First-principles data

rhombohedral Ga2SnI6 (#146) / r²SCAN+rVV10 shifted to the HSE06 gap / static refractive index n(0) 2.35 / electronic contribution to the dielectric constant 5.53 / index of refraction n for 589 nm light 2.55 / long-wavelength birefringence 0.019 / birefringence (λ = 589 nm) 0.025 / direct absorption onset at α = 1 μm⁻¹ 2.73 eV
orthorhombic Li3OsBr8 (#21) / r²SCAN+rVV10 shifted to the HSE06 gap / static refractive index n(0) 2.61 / electronic contribution to the dielectric constant 6.81 / index of refraction n for 589 nm light 1.83 / long-wavelength birefringence 0.388 / birefringence (λ = 589 nm) 0.662 / direct absorption onset at α = 1 μm⁻¹ 0.87 eV
monoclinic CsRb2Tl3F6 (#12) / r²SCAN shifted to the HSE06 gap / static refractive index n(0) 1.73 / electronic contribution to the dielectric constant 3.00 / index of refraction n for 589 nm light 1.77 / long-wavelength birefringence 0.022 / birefringence (λ = 589 nm) 0.028 / Abbe's number 28
Cs2Zn2Si8O19 (C2) / r²SCAN shifted to the HSE06 gap / static refractive index n(0) 1.58 / electronic contribution to the dielectric constant 2.51 / index of refraction n for 589 nm light 1.59 / long-wavelength birefringence 0.011 / birefringence (λ = 589 nm) 0.011 / Abbe's number 75